First-principles data

## IrCo2 (space group No. 164), under uniaxial strain of +2.4% in the [0001] direction
MACE-MPA-0 (machine-learned potential) results
remark: not the ground state
E_strained − E_unstrained: 8.292 meV per atom
uniaxial stress (tension positive): 8.725 GPa

## Mg2ZnO3 (space group No. 164), -3% strain along the [0001] axis, no transverse cell relaxation
PBEsol results
E_strained − E_unstrained: 9.428 meV per atom
uniaxial stress (tension positive): -10.32 GPa

## MnFe3Ni4 (space group No. 139), under uniaxial strain of +0.5% in the [001] direction
MACE-MPA-0 (machine-learned potential) results
E_strained − E_unstrained: 0.209 meV per atom
uniaxial stress (tension positive): 1.179 GPa

## face-centered cubic aluminium, +1% (110) biaxial strain, out-of-plane dimension fixed
PET-OMAD-S (machine-learned potential) results
E_strained − E_unstrained: 1.870 meV per atom
average in-plane stress (tensile positive): 1.802 GPa

## KZnLaH6 (space group P3m1), +4.5% shear strain between [0001] and [1-100]
PET-MAD-S 1.6 (machine-learned potential) results
E_strained − E_unstrained: 3.291 meV per atom
shear component of the stress tensor: 2.012 GPa

## zirconium disulphide, 2D sheet, uniaxial strain of +1.5% parallel to the shortest primitive vector, no Poisson relaxation
LDA results
E_strained − E_unstrained: 1.719 meV per atom
uniaxial stress (tension positive): 1.178 N/m

## magnesium germanium nitride (space group No. 160), ε_biax = -0.75% in the (0001) plane
optB88-vdW results
E_strained − E_unstrained: 1.225 meV per atom
average in-plane stress (tensile positive): -2.266 GPa

## 2H-MoSSe (space group P63mc), +1% biaxial strain in the (0001) plane
rev-vdW-DF2 results
E_strained − E_unstrained: 2.602 meV per atom
average in-plane stress (tensile positive): 2.333 GPa

## GaAlP2 (space group No. 156), +2% (0001) biaxial strain, out-of-plane dimension fixed
GFN1-xTB (tight binding) results
E_strained − E_unstrained: 8.965 meV per atom
average in-plane stress (tensile positive): 3.115 GPa

## cubic perovskite barium metatitanate, under uniaxial strain of -2.4% in the [110] direction
r2SCAN results
E_strained − E_unstrained: 7.202 meV per atom
uniaxial stress (tension positive): -7.639 GPa

## ScAlN2 (space group R-3m), +1.6% biaxial strain in the (0001) plane
PET-OMAD-S+D3(BJ) (machine-learned potential) results
E_strained − E_unstrained: 8.115 meV per atom
average in-plane stress (tensile positive): 8.331 GPa

## GeSi2O6 (space group No. 21), under uniaxial strain of +1% in the [001] direction
PET-OMat-S (machine-learned potential) results
E_strained − E_unstrained: 0.391 meV per atom
uniaxial stress (tension positive): 0.828 GPa

## galena (lead monosulfide), ε_biax = +1.5% in the (001) plane
PET-OMAD-S (machine-learned potential) results
E_strained − E_unstrained: 4.982 meV per atom
average in-plane stress (tensile positive): 1.996 GPa

## CdHgS2 (space group P-4m2), -1.5% biaxial strain in the (001) plane
PBE results
E_strained − E_unstrained: 1.762 meV per atom
average in-plane stress (tensile positive): -0.681 GPa

## B3 zinc monoxide, +3% (111) biaxial strain, out-of-plane dimension fixed
PBEsol results
E_strained − E_unstrained: 18.43 meV per atom
average in-plane stress (tensile positive): 9.042 GPa

## Ga5Al3N8 (space group No. 8), ε_biax = -2.4% in the (001) plane
MACE-MPA-0 (machine-learned potential) results
E_strained − E_unstrained: 17.50 meV per atom
average in-plane stress (tensile positive): -10.87 GPa

## Ti3SiO8 (space group C2/m), -2% biaxial strain in the (001) plane
PET-OMat-S+D3(BJ) (machine-learned potential) results
E_strained − E_unstrained: 9.101 meV per atom
average in-plane stress (tensile positive): -7.177 GPa

## Zr2Ag (space group I4/mmm), +0.75% biaxial strain in the (001) plane
EAM (force field) results
remark: doubtful: it relaxed to a cell whose proportions differ from the given one's by over 8%
E_strained − E_unstrained: 0.119 meV per atom
average in-plane stress (tensile positive): 0.112 GPa

## scandium monotelluride (space group No. 194), under uniaxial strain of +3% in the [0001] direction
AM05 results
E_strained − E_unstrained: 3.418 meV per atom
uniaxial stress (tension positive): 1.562 GPa

## germanium-I, ε_biax = -0.75% in the (001) plane
LAK results
E_strained − E_unstrained: 1.105 meV per atom
average in-plane stress (tensile positive): -0.997 GPa

## Sn4S5Se3 (space group No. 156), ε_biax = -4.5% in the (0001) plane
PBE+D3(BJ) results
E_strained − E_unstrained: 47.42 meV per atom
average in-plane stress (tensile positive): -7.481 GPa

## zinc-blende CdSe (space group F-43m), -0.8% uniaxial strain along [001]
bond-order (force field) results
E_strained − E_unstrained: 0.238 meV per atom
uniaxial stress (tension positive): -0.292 GPa

## rock-salt CaSe (space group Fm-3m), +2% biaxial strain in the (001) plane
PBE+D3 results
E_strained − E_unstrained: 7.713 meV per atom
average in-plane stress (tensile positive): 2.270 GPa

## GeSi3 (space group No. 156), -3% (0001) biaxial strain, out-of-plane dimension fixed
r2SCAN results
E_strained − E_unstrained: 29.96 meV per atom
average in-plane stress (tensile positive): -8.162 GPa